{"formula": "Ca4P2Se", "sg": "Fd-3m", "xc": "r2SCAN+rVV10", "energy above hull [meV/atom]": 96, "cohesive energy [eV/atom]": 4.19, "density [g/cm³]": 2.31}